Computed values

NbI2Br2 (Immm)
functional: r2SCAN+rVV10 shifted to the HSE06 gap
computed absorption threshold measured from the band-gap energy: 0.28 eV
lowest photon energy with direct absorption coefficient α_dir ≥ 10 μm⁻¹: 2.37 eV
α_direct at λ = 589 nm: 0.90 per μm
η_max of an ideal 0.5 μm thick solar cell (direct transitions only): 21.3 %

CrKSSe (R3m)
functional: r2SCAN shifted to the HSE06 gap
computed absorption threshold measured from the band-gap energy: 0.53 eV
lowest photon energy with direct absorption coefficient α_dir ≥ 10 μm⁻¹: 2.68 eV
α_direct at λ = 589 nm: 0.00 per μm
η_max of an ideal 0.5 μm thick solar cell (direct transitions only): 9.3 %

IrLi4O6Pt (C2)
functional: r2SCAN shifted to the HSE06 gap
computed absorption threshold measured from the band-gap energy: 0.00 eV
lowest photon energy with direct absorption coefficient α_dir ≥ 10 μm⁻¹: 1.88 eV
η_max of an ideal 0.5 μm thick solar cell (direct transitions only): 21.3 %

Rb4PoS (R-3m)
functional: r2SCAN+rVV10 shifted to the HSE06 gap
computed absorption threshold measured from the band-gap energy: 0.15 eV
lowest photon energy with direct absorption coefficient α_dir ≥ 10 μm⁻¹: 3.28 eV
α_direct at λ = 589 nm: 0.00 per μm
η_max of an ideal 0.5 μm thick solar cell (direct transitions only): 13.8 %

Pu2Rb2Se6U (C2/m)
functional: r2SCAN+rVV10 shifted to the HSE06 gap
computed absorption threshold measured from the band-gap energy: 0.04 eV
lowest photon energy with direct absorption coefficient α_dir ≥ 10 μm⁻¹: 2.11 eV
α_direct at λ = 589 nm: 9.8 per μm
η_max of an ideal 0.5 μm thick solar cell (direct transitions only): 25.3 %

MnN5Sr6 (P63/mcm)
functional: r2SCAN shifted to the HSE06 gap
computed absorption threshold measured from the band-gap energy: 0.08 eV
lowest photon energy with direct absorption coefficient α_dir ≥ 10 μm⁻¹: 2.31 eV
α_direct at λ = 589 nm: 6.5 per μm
η_max of an ideal 0.5 μm thick solar cell (direct transitions only): 23.1 %

BaHfS2Se (P4/mmm)
functional: r2SCAN+rVV10 shifted to the HSE06 gap
computed absorption threshold measured from the band-gap energy: 0.42 eV
lowest photon energy with direct absorption coefficient α_dir ≥ 10 μm⁻¹: 2.17 eV
α_direct at λ = 589 nm: 8.5 per μm
η_max of an ideal 0.5 μm thick solar cell (direct transitions only): 20.8 %

CaFe3N3 (P21/m)
functional: r2SCAN shifted to the HSE06 gap
computed absorption threshold measured from the band-gap energy: 0.15 eV
lowest photon energy with direct absorption coefficient α_dir ≥ 10 μm⁻¹: 1.25 eV
α_direct at λ = 589 nm: 41 per μm
η_max of an ideal 0.5 μm thick solar cell (direct transitions only): 27.7 %

CuNaO8S2 (C2/m)
functional: r2SCAN shifted to the HSE06 gap
computed absorption threshold measured from the band-gap energy: 0.11 eV
lowest photon energy with direct absorption coefficient α_dir ≥ 10 μm⁻¹: 1.96 eV
α_direct at λ = 589 nm: 19 per μm
η_max of an ideal 0.5 μm thick solar cell (direct transitions only): 24.7 %

F12K6Rh (P-1)
functional: r2SCAN shifted to the HSE06 gap
computed absorption threshold measured from the band-gap energy: 0.25 eV
lowest photon energy with direct absorption coefficient α_dir ≥ 10 μm⁻¹: 3.00 eV
α_direct at λ = 589 nm: 0.00 per μm
η_max of an ideal 0.5 μm thick solar cell (direct transitions only): 7.1 %

Ba3NiO9Os2 (P-3m1)
functional: r2SCAN+U shifted to the HSE06 gap
computed absorption threshold measured from the band-gap energy: 0.12 eV
lowest photon energy with direct absorption coefficient α_dir ≥ 10 μm⁻¹: 2.57 eV
α_direct at λ = 589 nm: 0.00 per μm
η_max of an ideal 0.5 μm thick solar cell (direct transitions only): 12.0 %

F2LaS2Y (P4mm)
functional: r2SCAN shifted to the HSE06 gap
computed absorption threshold measured from the band-gap energy: 0.51 eV
lowest photon energy with direct absorption coefficient α_dir ≥ 10 μm⁻¹: 4.39 eV
α_direct at λ = 589 nm: 0.00 per μm
η_max of an ideal 0.5 μm thick solar cell (direct transitions only): 7.7 %